Simulation summary

1. VTiGe2Si2 [F222]: rev-vdW-DF2 unit cell volume (24 atoms) 345.9 Å³, volume per atom 14.41 Å³
2. Mg [Im-3m]: PBE cell volume 45.52 Å³, number of atoms in the cell 2, volume per atom 22.76 Å³
3. hafnium telluride (Hf3Te2) [I4/mmm]: r2SCAN+rVV10 volume of the conventional unit cell 248.2 Å³, number of formula units Z 2
4. Co-Fe compound CoFe [Pm-3m]: EAM (force field) unit cell volume 22.75 Å³, number of atoms in the cell 2